Calculations on InNbTe2 [P-6m2] with DFT (r2SCAN) yield a volumetric mass density of 6.57 g/cc, a decomposition energy ΔE_d (compound minus competing phases) of 113 meV/atom, a cohesion energy of 3.73 eV/atom and an electronic density of states at the Fermi level N(E_F) of 0.52 per eV per atom.
Calculations on KAg2SbS4 [I-42m] with r2SCAN+rVV10 yield a volumetric mass density of 4.26 g/cc and a cohesion energy of 3.27 eV/atom.
With DFT (r2SCAN), we obtain for Sc2GaAs [Cmcm] a volumetric mass density of 4.78 g/cc, a decomposition energy ΔE_d (compound minus competing phases) of 8 meV/atom, a cohesion energy of 4.57 eV/atom and an electronic density of states at the Fermi level N(E_F) of 0.43 per eV per atom.
With r2SCAN+U, we obtain for Sr6Fe2O9 [#65] a volumetric mass density of 5.08 g/cc.
With DFT (r2SCAN), we obtain for ZnAl2 [#164] a volumetric mass density of 4.27 g/cc, a decomposition energy ΔE_d (compound minus competing phases) of 18 meV/atom, a cohesion energy of 2.87 eV/atom and an electronic density of states at the Fermi level N(E_F) of 0.40 per eV per atom.
Calculations on MoRuSi [#62] with DFT (r2SCAN) yield a volumetric mass density of 8.94 g/cc, a cohesion energy of 5.93 eV/atom and an electronic density of states at the Fermi level N(E_F) of 0.50 per eV per atom.
With r2SCAN+rVV10, we obtain for Sc3SBr7 [#156] a volumetric mass density of 3.90 g/cc, a decomposition energy ΔE_d (compound minus competing phases) of 23 meV/atom and a cohesion energy of 4.34 eV/atom.
With r2SCAN+U, we obtain for LiCo2F6 [#1] a volumetric mass density of 3.89 g/cc.
Calculations on hexagonal lanthanum(III) bromide with DFT (r2SCAN) yield a volumetric mass density of 4.94 g/cc, a decomposition energy ΔE_d (compound minus competing phases) of -254 meV/atom and a cohesion energy of 4.28 eV/atom. In experiments on it, the density is 5.1 g/cm³ (hexagonal, 298 K) and the cohesive energy is 4.32 eV per atom (heats of formation).
With r2SCAN+rVV10, we obtain for indium(I) fluoride [#63] a volumetric mass density of 5.39 g/cc, a decomposition energy ΔE_d (compound minus competing phases) of 111 meV/atom and a cohesion energy of 3.55 eV/atom.
Calculations on LaRhC2 [#76] with DFT (r2SCAN) yield a volumetric mass density of 7.27 g/cc, a decomposition energy ΔE_d (compound minus competing phases) of -56 meV/atom, a cohesion energy of 6.60 eV/atom and an electronic density of states at the Fermi level N(E_F) of 0.06 per eV per atom.
Calculations on BiMgO2Cl [#11] with r2SCAN+rVV10 yield a volumetric mass density of 5.67 g/cc, a decomposition energy ΔE_d (compound minus competing phases) of 92 meV/atom and a cohesion energy of 4.30 eV/atom.